Calculated properties

With DFT-r2SCAN, we obtain for the Li-Ca-Ga compound LiCa4Ga [F-43m] a unit cell volume of 3260 Å³, a number of atoms in the cell of 96 and a volume per atom of 33.96 Å³.
With DFT-PBEsol, we obtain for BeCdZnTe3 [P3m1] a unit cell volume (Z = 1) of 167.7 Å³.
With vdW-DF-cx, we obtain for TaCuZn2 [P4mm] a unit cell volume of 55.91 Å³, a number of atoms in the cell of 4 and a volume per atom of 13.98 Å³.
Calculations on AgTaI6 [C2/m] with rev-vdW-DF2 yield a unit cell volume (Z = 2) of 581.1 Å³ and a volume per atom of 36.32 Å³.
With DFT-PBE, we obtain for hcp scandium [P6_3/mmc] a conventional cell volume of 49.28 Å³ and a number of atoms in the cell of 2.
With DFT-PBEsol, we obtain for the Rh-Cu compound RhCu2 [P-3m1] a unit cell volume (Z = 1) of 36.72 Å³ and a volume per atom of 12.24 Å³.
Calculations on Hg16Be16Te31S [C2] with HSEsol yield a cell volume of 3432 Å³ and a number of formula units Z of 2.
Calculations on NaLa4FeO8 (sodium lanthanum iron oxide) [Cmmm] with PBE+U yield a unit cell volume (Z = 2) of 402.6 Å³ and a volume per atom of 14.38 Å³.
Calculations on GaAl4N2P3 [I-4m2] with SG4 yield a volume of the unit cell (20 atoms) of 310.8 Å³.
Calculations on MgY3N (magnesium yttrium nitride) [Pm-3m] with DFT (LDA) yield a conventional cell volume of 108.8 Å³ and a number of formula units Z of 1.
Calculations on GeBiSe [C2/m] with PET-MAD-S 1.6+D3(BJ) (machine-learned potential) yield a unit cell volume of 358.9 Å³ and a number of formula units Z of 4.
With DFT-r2SCAN, we obtain for CaRu2SiGe [I4mm] a volume of the conventional unit cell (10 atoms) of 174.6 Å³.